At the r²SCAN+rVV10 level, a Nb2GaC(10-10)/BaGeF6(11-20) junction shows a shortest nearest-neighbour distance across the interface of 2.28 Å and a potential step due to the interface dipole of 0.59 eV.